Calculated properties

| Compound | Symmetry | Theory | Remark | Highest polar longitudinal optical phonon frequency [cm^-1] |
|---|---|---|---|---|
| ZnBe₃Te₄ | P4̄3m | r²SCAN | - | 498 |
| CaTi₂SnO₆ | Amm2 | r²SCAN | - | 891 |
| MgZnSnO₄ | Imma | r²SCAN | - | 695 |
| Mg₂TeS | P3m1 | r2SCAN and r2SCAN+rVV10 | - | 393 |
| Ca2MgMnSe4 | P2/m | r2SCAN and PBEsol+U | - | 285 |
| BaCu₄S₃ | Cmcm | r²SCAN | has imaginary modes | 321 |
| KZn(HPO₄)(H₂PO₄)·H₂O | P1̄ | r²SCAN | - | 3591 |
| orthorhombic CrVO₄ | - | r2SCAN+U and HSE06 | - | 1017 |
| GaTaO₄ | C2/m | r²SCAN | - | 1029 |
| AgNb₂O₆ | P2₁/c | r2SCAN and HSE06 | - | 903 |
| Cs₂PdI₂Cl₄ | I4/mmm | r2SCAN and r2SCAN+rVV10 | - | 346 |
| CdGa₄As₄S | R3m | r²SCAN | - | 369 |
| C₁₀H₈Cl₂MnN₂ | Pban | r2SCAN+rVV10 and HSE06 | - | 3173 |
| FeTh₂Se₅ | C2/c | r2SCAN and HSE06 | - | 228 |
| demicheleite-(I) (BiSI) | - | r2SCAN and r2SCAN+rVV10 | - | 299 |
| Ba₂CdWO₆ | C2/m | r²SCAN | - | 722 |
| KAuSe | Cmcm | r2SCAN and r2SCAN+rVV10 | - | 246 |
| RbMnZrF₇ | Cmcm | r2SCAN+U and HSE06 | has imaginary modes | 601 |
| CaPtIrO₆ | P3̄1c | r2SCAN and HSE06 | - | 674 |
| Ta₂Ni₃Se₈ | Pbam | r²SCAN | - | 308 |
| Sr₂ScWO₆ | R3̄ | r2SCAN+U and HSE06 | - | 733 |
| ZnScRhO₄ | Imma | r²SCAN | - | 660 |
| MgIrF₆ | R3̄ | r2SCAN and HSE06 | - | 679 |
| Cu₄In₃AlSe₈ | P1 | r²SCAN | - | 352 |